BaZn2Ni (R3m) was studied in HSEsol, where its cell volume V (hexagonal axes, 12 atoms) equals 266.0 Å³.

Within r²SCAN, Ba2Ir2Zn (R-3m) is found to have a cell volume V (hexagonal axes) of 502.3 Å³ and a number of formula units Z of 3.

hexagonal diamond Si (P63/mmc) was studied in rSCAN, where its cell volume V equals 80.52 Å³ and its number of atoms in the cell equals 4.

Within r²SCAN, YTa2NbO6 (Cmcm) is found to have a cell volume V of 508.8 Å³ and a number of formula units Z of 4.

Within r²SCAN, La3ScP5 (P63/mcm) is found to have a cell volume V of 399.8 Å³ and a number of formula units Z of 2.

Within MACE-MPA-0+D3(BJ) (machine-learned potential), ordered InSb0.75P0.25 (P-43m) is found to have a cell volume V (8 atoms) of 258.4 Å³.

Within PBE, HfTi2VSi4 (Pmm2) is found to have a cell volume V (Z = 1) of 122.3 Å³ and a volume per atom of 15.29 Å³.

Within EAM (force field), Co3Pt2Ni3 (Pm) is found to have a cell volume V (8 atoms) of 95.65 Å³.

Within r²SCAN, BaHF (P42/mmc) is found to have a cell volume V of 242.6 Å³, a number of formula units Z of 4 and a volume per atom of 20.22 Å³.

YInPt2O7 (Imma) was studied in r²SCAN, where its cell volume V (Z = 4) equals 514.4 Å³.

Within PBEsol, Ru2PtCuAl2 (P-4m2) is found to have a cell volume V of 96.48 Å³, a number of atoms in the cell of 6 and a volume per atom of 16.08 Å³.

K2TlBiCl6 (R3) was studied in r2SCAN+rVV10, where its cell volume V (hexagonal axes, Z = 3) equals 996.6 Å³.

Within r2SCAN+rVV10, ZrTi2Te6 (P-31m) is found to have a cell volume V of 257.9 Å³, a number of atoms in the cell of 9 and a volume per atom of 28.66 Å³.

L11 NiCu (R-3m) was studied in PBEsol, where its cell volume V (hexagonal axes, 6 atoms) equals 64.43 Å³.

LuNi2 Laves phase (Fd-3m) was studied in AM05, where its cell volume V equals 338.5 Å³ and its number of formula units Z equals 8.

Within LDA, CBrN (P4/nmm) is found to have a cell volume V of 123.2 Å³ and a number of atoms in the cell of 6.

3R-TaS2 (R3m) was studied in r2SCAN+D3(BJ), where its cell volume V (hexagonal axes) equals 174.7 Å³, its number of atoms in the cell equals 9 and its volume per atom equals 19.41 Å³.

ordered CaCd0.5Zn0.5S2 (Pmm2) was studied in SOGGA, where its cell volume V (8 atoms) equals 204.7 Å³.

inverse perovskite Ca3PbO was studied in PBEsol, where its cell volume V equals 110.7 Å³, its number of formula units Z equals 1 and its volume per atom equals 22.14 Å³.

Within SevenNet-l3i5 (machine-learned potential), Y2Mn2O7 (Fd-3m) is found to have a cell volume V (88 atoms) of 1017 Å³ and a volume per atom of 11.55 Å³.

Within PBE, CuBC4N4 (P-43m) is found to have a cell volume V of 160.0 Å³, a number of atoms in the cell of 10 and a volume per atom of 16.00 Å³.

CdLa2PbO6 (R3) was studied in LDA, where its cell volume V (hexagonal axes, 30 atoms) equals 439.1 Å³.

TiW2 (C2/m) was studied in PET-MAD-S 1.6 (machine-learned potential), where its cell volume V (12 atoms) equals 192.5 Å³ and its volume per atom equals 16.04 Å³.

CSe2 (Pa-3) was studied in vdW-DF2, where its cell volume V equals 397.9 Å³ and its number of atoms in the cell equals 12.